| formula | symmetry | method | remark | result |
|---|---|---|---|---|
| Fe2CoCu | Pmmm | PBEsol | another spin order may be lower | total magnetic moment 6.81 μB/formula unit |
| SnCoCl6 | R3, no. 146 | LDA | another spin order may be lower | net magnetic moment 3.00 μB/formula unit |